Simulation summary

## Ta2WIr (P4/mmm)
r²SCAN results
D(E) averaged from about 0.2 eV below to about 0.2 eV above E$_F$: 0.584 states/eV per atom
modulus of rigidity (Hill average): 91.69 GPa
polycrystalline Young's modulus (Hill): 247.5 GPa
elastic stiffness constant C$_{11}$: 375.3 GPa
elastic stiffness constant C$_{12}$: 255.6 GPa
elastic stiffness constant C$_{13}$: 190.6 GPa

## CaCd2As2 (P-3m1)
GGA-PBEsol results
min. optical phonon freq. at Γ (imag. as negative): 63.76 cm^-1
Tr(κ$_L$)/3 at room temperature: 2.468 W/(m K)
300 K lattice thermal conductivity (LTC) transverse to the c axis: 2.680 W/(m K)
lattice contribution to the c-axis thermal conductivity at room temperature: 2.045 W/(m K)
isotropic average of the lattice thermal conductivity tensor at room temperature in the absence of isotopic disorder: 2.482 W/(m K)

## trigonal scandium oxide (#164)
HSE06 results
E$_f$: -3.59 eV per atom
lab value: Sc2O3 (cubic, Ia-3): formation enthalpy -1909 kJ/mol

## cubic PaRhSn (#216)
GGA-PBEsol results
full-QHA α$_V$/3 at room temperature (PBEsol): 9.6 10⁻⁶/K
PBEsol thermal expansion mode cancellation ratio −α$_{neg}$/α$_{pos}$ at room temperature: 0.0 %